crystal  symmetry  system  method  remark  formation energy E_f [eV]
tetragonal GaTaO4 (gallium orthotantalate)  No. 109  neutral O-site vacancy (VO) (next to 2 Ga and 1 Ta), 48-atom cell, from the pure elements  PBEsol  -  5.0
monoclinic CoAlSi  No. 11  neutral Al-site vacancy (VAl), Al-rich  r2SCAN  -  2.0
monoclinic Hf3Zr3Ti2N8  No. 8  neutral N-site vacancy (VN) (next to 2 Ti and 4 Zr), 48-atom cell, from the pure elements  PBEsol  -  3.2
tetragonal Tl2HgSiSe4  No. 121  neutral Hg-site vacancy (VHg), 32-atom cell, from the pure elements  PBEsol  -  1.8
trigonal Hf2TiSSe5  No. 156  neutral S-site vacancy (VS), 36-atom cell, from the pure elements  MACE-MPA-0+D3(BJ) (machine-learned potential)  -  3.9
orthorhombic WMo3S2Te6  No. 44  neutral native W interstitial (W_i), 24-atom cell, from the pure elements  r2SCAN  doubtful: it includes the strain energy of another functional's geometry  4.2
Sn3Sb4  P-43m  neutral Sb interstitial, 28-atom cell, Sb-rich  PET-OMat-S+D3(BJ) (machine-learned potential)  -  0.6
triclinic Sc6GeAs2Te3  No. 2  neutral Te-on-Sc antisite defect (TeSc) (next to 1 As, 2 Ge and 3 Te), 36-atom cell, from the pure elements  LDA  doubtful: it includes the strain energy of another functional's geometry  3.1
orthorhombic Ca3In2As4  No. 58  neutral Ca-site vacancy (VCa), site 4g at 0.28 0.2 0, Ca-rich  r2SCAN+rVV10  -  4.1
rhombohedral Ca14Si19  No. 167  neutral Ca-site vacancy (VCa), site 6b at 0 0 0, Ca-rich  r2SCAN  -  1.9
rhombohedral Mg4Rh3Ni  No. 166  neutral Rh-site vacancy (VRh) (8-fold site), 32-atom cell, from the pure elements  r2SCAN+rVV10  -  1.2
cubic In3Sn  No. 221  neutral Sn-on-In antisite defect (SnIn), 32-atom cell, In-rich  PET-MAD-S 1.6 (machine-learned potential)  -  0.0